Computed values

| Crystal | Symmetry | Theory | Result |
|---|---|---|---|
| C₂₈H₂₂N₂O₁₈Sm₂ | P1̄, No. 2 | r2SCAN+rVV10 | second-order elastic constant C11 58.4 GPa; second-order elastic constant C12 27.4 GPa; second-order elastic constant C13 24.8 GPa; second-order elastic constant C22 44.7 GPa; second-order elastic constant C23 22.7 GPa; second-order elastic constant C33 75.6 GPa |
| SrLaFeRuO₆ | Pc, No. 7 | r2SCAN meta-GGA | net spin moment 0.00 μ_B/atom |